Task: estimate the r2SCAN meta-GGA result for Au2Zn2Al (Cmc21).
Answer: DOS at EF with SOC 0.19 per eV per atom

Task: estimate the r2SCAN+rVV10 result for rhombohedral Y8AsTe3S3 (#166).
Answer: DOS at EF with SOC 0.34 per eV per atom

Q: What does r2SCAN meta-GGA give for La3Pt8Cu (R3m)?
A: The DOS at EF with SOC is 0.56 per eV per atom and the cohesive energy per atom with spin-orbit coupling (SOC) is 5.65 eV atom⁻¹.

Task: estimate the r2SCAN+rVV10 result for tetragonal La4Bi2Sb (#122).
Answer: DOS at EF with SOC 0.92 per eV per atom

Q: What does r2SCAN meta-GGA give for orthorhombic NiPt3 (#65)?
A: The DOS at EF with SOC is 0.90 per eV per atom and the cohesive energy per atom with spin-orbit coupling (SOC) is 5.08 eV atom⁻¹.

Task: estimate the r2SCAN meta-GGA result for Sr2Au7Ga (P-4m2).
Answer: DOS at EF with SOC 0.40 per eV per atom

Task: estimate the r2SCAN meta-GGA result for Pu2H2TeSe (P-3m1).
Answer: DOS at EF with SOC 0.44 per eV per atom

Q: What does r2SCAN meta-GGA give for monoclinic Mn2Pd2PtAu2 (#12)?
A: The DOS at EF with SOC is 0.36 per eV per atom.

Q: What does r2SCAN meta-GGA give for VWCr (I4mm)?
A: The DOS at EF with SOC is 0.41 per eV per atom and the cohesive energy per atom with spin-orbit coupling (SOC) is 5.22 eV atom⁻¹.

Q: What does r2SCAN meta-GGA give for CaOsO3 (Pnma)?
A: The DOS at EF with SOC is 0.32 per eV per atom and the cohesive energy per atom with spin-orbit coupling (SOC) is 5.65 eV atom⁻¹.

Task: estimate the r2SCAN meta-GGA result for cubic Ra2EuMoO6 (#225).
Answer: DOS at EF with SOC 0.34 per eV per atom

Q: What does r2SCAN meta-GGA give for hexagonal PrRe2 (#194)?
A: The DOS at EF with SOC is 0.82 per eV per atom.

Q: What does r2SCAN+rVV10 give for monoclinic Mg2InBi (#11)?
A: The DOS at EF with SOC is 0.26 per eV per atom.

Q: What does r2SCAN meta-GGA give for tetragonal HfVNi2Cu2Al2 (#115)?
A: The DOS at EF with SOC is 0.29 per eV per atom and the cohesive energy per atom with spin-orbit coupling (SOC) is 4.72 eV atom⁻¹.

Q: What does r2SCAN+rVV10 give for Hg2CrTa2Se6 (C2/m)?
A: The DOS at EF with SOC is 0.23 per eV per atom.

Q: What does r2SCAN+rVV10 give for orthorhombic Y2PdTe (#63)?
A: The DOS at EF with SOC is 0.71 per eV per atom.

Q: What does r2SCAN meta-GGA give for cubic TaCo4Ir (#216)?
A: The DOS at EF with SOC is 0.80 per eV per atom and the cohesive energy per atom with spin-orbit coupling (SOC) is 5.61 eV atom⁻¹.

Task: estimate the r2SCAN meta-GGA result for Sc3IrO (R-3c).
Answer: DOS at EF with SOC 0.87 per eV per atom and cohesive energy per atom with spin-orbit coupling (SOC) 6.05 eV atom⁻¹

Q: What does r2SCAN+rVV10 give for orthorhombic TlBeMnTe3 (#63)?
A: The DOS at EF with SOC is 0.40 per eV per atom.

Q: What does r2SCAN meta-GGA give for tetragonal BiHfGe2O8 (#119)?
A: The DOS at EF with SOC is 0.19 per eV per atom.

Q: What does r2SCAN meta-GGA give for orthorhombic Ni6Zn5Sn (#65)?
A: The DOS at EF with SOC is 0.39 per eV per atom.

Task: estimate the r2SCAN meta-GGA result for tetragonal TiFeIr4Zn2 (#123).
Answer: DOS at EF with SOC 0.20 per eV per atom and cohesive energy per atom with spin-orbit coupling (SOC) 5.22 eV atom⁻¹

Q: What does r2SCAN meta-GGA give for tetragonal Fe4NiPt4 (#139)?
A: The DOS at EF with SOC is 0.79 per eV per atom and the cohesive energy per atom with spin-orbit coupling (SOC) is 5.06 eV atom⁻¹.

Task: estimate the r2SCAN meta-GGA result for monoclinic Co3Sn5Ge (#12).
Answer: DOS at EF with SOC 0.26 per eV per atom

Task: estimate the r2SCAN meta-GGA result for Fe6NiIr (P4/mmm).
Answer: DOS at EF with SOC 0.42 per eV per atom and cohesive energy per atom with spin-orbit coupling (SOC) 4.92 eV atom⁻¹

Task: estimate the r2SCAN meta-GGA result for tetragonal Fe6IrPt (#123).
Answer: DOS at EF with SOC 0.53 per eV per atom and cohesive energy per atom with spin-orbit coupling (SOC) 5.06 eV atom⁻¹

Task: estimate the r2SCAN meta-GGA result for orthorhombic Pt2NbGe (#51).
Answer: DOS at EF with SOC 0.57 per eV per atom

Q: What does r2SCAN meta-GGA give for tetragonal RhAuZn2 (#123)?
A: The DOS at EF with SOC is 0.32 per eV per atom.

Task: estimate the r2SCAN meta-GGA result for orthorhombic Zr3FeIr2ZnAl2 (#38).
Answer: DOS at EF with SOC 0.67 per eV per atom and cohesive energy per atom with spin-orbit coupling (SOC) 5.43 eV atom⁻¹

Task: estimate the r2SCAN meta-GGA result for monoclinic Ag3Au6In (#11).
Answer: DOS at EF with SOC 0.28 per eV per atom

Task: estimate the r2SCAN meta-GGA result for tetragonal La2Cu3AuAs4 (#115).
Answer: DOS at EF with SOC 0.15 per eV per atom

Q: What does r2SCAN+rVV10 give for KBi4S6 (Cmcm)?
A: The DOS at EF with SOC is 0.15 per eV per atom.